Computed values

tetragonal Br1 F1 Rb1 (space group I4/mmm)
functional: PBEsol
volume of the conventional unit cell: 314.6 Å³
number of atoms in the cell: 12
volume per atom: 26.21 Å³

cubic S3 Sc3 Se1 (space group I4132)
functional: r²SCAN
volume of the conventional unit cell: 1184 Å³
number of formula units Z: 8
volume per atom: 21.14 Å³

Laves phase CsBi2
functional: r²SCAN+rVV10
volume of the conventional unit cell: 906.2 Å³
number of formula units Z: 8
volume per atom: 37.76 Å³

alpha-GeTe (space group R3m)
functional: r²SCANh
volume of the conventional unit cell (hexagonal axes, 6 atoms): 168.6 Å³
volume per atom: 28.10 Å³

orthorhombic Cl1 N1 Si1 (space group Pca21)
functional: r²SCAN
volume of the conventional unit cell: 217.0 Å³
number of atoms in the cell: 12

LaPtInGe (space group Immm)
functional: r²SCAN
volume of the conventional unit cell: 734.7 Å³
number of formula units Z: 8

tetragonal Al1 Ga2 N4 Sb1 (space group P-42m)
functional: PBEsol
volume of the conventional unit cell: 102.4 Å³
number of formula units Z: 1
volume per atom: 12.80 Å³

orthorhombic Au8 Hf5 Sc1 (space group Amm2)
functional: HSE06
volume of the conventional unit cell: 532.6 Å³
number of formula units Z: 2

C15 PuAl2
functional: HSE06
remark: not the ground state
volume of the conventional unit cell: 481.0 Å³
number of formula units Z: 8

tetragonal O4 Ra2 Zr1 (space group I4/mmm)
functional: HSE06
volume of the conventional unit cell: 247.9 Å³
number of atoms in the cell: 14
volume per atom: 17.71 Å³

tetragonal Ru1 Ta7 (space group I4/mmm)
functional: HSE06
volume of the conventional unit cell: 277.2 Å³
number of atoms in the cell: 16
volume per atom: 17.32 Å³

half-Heusler ZrNiSn (space group F-43m)
functional: r²SCAN
volume of the conventional unit cell (Z = 4): 228.6 Å³
volume per atom: 19.05 Å³